DFT results

V2(SO4)3 (C2/c); HSE06 hybrid DFT; high-frequency dielectric constant: 3.13; optical refractive index: 1.77; optical birefringence: 0.061; below-gap reflectance: 0.077; α_e: 19.8 Å³ per formula unit
NaLa(SO4)2·H2O (P3_121); HSE06 hybrid DFT; high-frequency dielectric constant: 2.46; optical refractive index: 1.57; optical birefringence: 0.044; below-gap reflectance: 0.049; α_e: 14.7 Å³ per formula unit [measured: refractive index 1.564 (single crystal, at 589 nm, in the basal plane)]
Sr6MgRu2O12 (C2/m); r²SCAN and HSE06; high-frequency dielectric constant: 4.65; ionic contribution to the dielectric constant: 14.1; optical refractive index: 2.16; optical birefringence: 0.112; below-gap reflectance: 0.134; α_e: 37.8 Å³ per formula unit
Sr2NdTaO6 (P21/c); HSE06 hybrid DFT; high-frequency dielectric constant: 3.89; optical refractive index: 1.97; optical birefringence: 0.013; below-gap reflectance: 0.107; α_e: 17.3 Å³ per formula unit